Calculated properties

crystal, symmetry, system, method, maximum S²σ/τ at 300 K for abs(S) ≥ 100 μV/K [×10¹⁰ W/(m K² s)], maximum S²σ/τ at 600 K for abs(S) ≥ 100 μV/K [×10¹⁰ W/(m K² s)]
CoSb3, Im-3, holes, HSE06 + SOC, 1.3, 33